DFT results

Crystal	Space group	Functional	Remark	B/G	Longitudinal sound velocity v<sub>L</sub> [km s⁻¹]	Transverse acoustic velocity [km s⁻¹]	Average acoustic velocity [km s⁻¹]	Characteristic Debye temperature Θ [K]	Minimum phonon thermal conductivity [W m-1 K-1]
SrCaMg4Pt2	Amm2	r2SCAN meta-GGA	metallic, and in good metals electrons carry most of the heat	2.07	3.81	2.06	2.30	238	0.53
Ca4Rh7Sb6	Im-3m	r2SCAN meta-GGA	metallic, and in good metals electrons carry most of the heat	1.67	4.93	2.84	3.16	348	0.81
Sr<sub>5</sub>Si<sub>2</sub>Bi	I4/mcm	r2SCAN meta-GGA	metallic, and in good metals electrons carry most of the heat	1.32	4.00	2.45	2.71	249	0.47
SrFeCoP<sub>2</sub>	I-4m2	r2SCAN meta-GGA	metallic, and in good metals electrons carry most of the heat	1.58	5.96	3.49	3.87	454	1.1